Calculated properties

Formula, System, Functional, Remark, Formation energy (charge +1) [eV], Formation energy (charge 0) [eV], Formation energy (charge -1) [eV]
amorphous La2Si2O7, "interstitial Cl, mean over sites, Fermi level at the valence band's top, against Cl2 molecules", HSE06, this method failed its lab check; a learned potential made the glass, -0.65, 1.14, 2.16